Sr0.5Pb0.5TiO3/KNbO3 on Sr0.5Pb0.5TiO3(001) | a dielectric-dependent hybrid with spin–orbit coupling (remark: this method failed a lab check: barrier for electrons) | electron barrier from the first layer into the second -0.616 eV
CsAlAsH in P3m1, #156, +1.6% biaxial strain in the (0001) plane | DD-r2SCANH | calculated smallest direct gap 2.953 eV
NiIr₂ in P3̄m1, #164, on the lattice of RuIr2 | optB88-vdW | density of states within about 0.2 eV of the Fermi level 1.434 states/eV per atom | mean Fermi velocity 3.640 10⁵ m/s | spin polarisation near the Fermi level -17.97 % | largest spin moment on one atom 0.351 μB
θ-alumina in C2/m, #12, diffusion of the Zr_Al-V_Al complex, 2- charge state | r2SCAN | migration barrier (along [0 1 0]) 2.60 eV | upper bound on the migration barrier (within the (1 0 0) plane) 2.96 eV | upper bound on the migration barrier (in all three dimensions) 3.82 eV